Computed values

Ba<sub>3</sub>P<sub>2</sub>O<sub>2</sub>Te<sub>6</sub> (P-3m1, #164) by MACE-MPA-0+D3(BJ) (machine-learned potential) → incompressibility 29 GPa
La10Sn3Te3 (P-62m) by r2SCAN → incompressibility 52 GPa
Ba4Pd3Cu3 (R3m) by r2SCAN+rVV10 → incompressibility 31 GPa
Y<sub>2</sub>RhSi<sub>2</sub> (C2/m, #12) by r2SCAN → incompressibility 110 GPa